Simulation summary

1. CsScSnS4 (C2/m): HSEsol volume of the unit cell (Z = 4) 784.8 Å³
2. InBrCl2 (P1): rVV10 volume of the unit cell 228.4 Å³, number of formula units Z 2, volume per atom 28.55 Å³
3. LaThSi2 (Amm2): DFT (r2SCAN) volume of the unit cell (8 atoms) 200.5 Å³
4. KAuSe (Cmcm): DFT (PBEsol) volume of the unit cell 348.0 Å³, number of atoms in the cell 12
5. CsRhH4 (C2/c): DFT (r2SCAN) volume of the unit cell 403.0 Å³, number of atoms in the cell 24, volume per atom 16.79 Å³
6. AlRhCu2Ni2 (Imm2): PET-OMat-S (machine-learned potential) volume of the unit cell (12 atoms) 148.3 Å³
7. Na5Y4Si4O17 (I-4): DFT (r2SCAN) volume of the unit cell (60 atoms) 723.6 Å³, volume per atom 12.06 Å³
8. ZnPbSn2P3Sb (P1): DFT (PBEsol) volume of the unit cell (8 atoms) 213.4 Å³, volume per atom 26.68 Å³
9. V3PtB4 (Pmmm): r2SCAN+SOC volume of the unit cell (8 atoms) 75.06 Å³
10. KB2H7 (P212121): DFT (r2SCAN) volume of the unit cell 424.8 Å³, number of atoms in the cell 40
11. C15 ZrMo2 (Fd-3m): DFT (r2SCAN) volume of the unit cell 437.5 Å³, number of formula units Z 8
12. ZrMo2O8 (C2/m): optB86b-vdW volume of the unit cell 326.0 Å³, number of atoms in the cell 22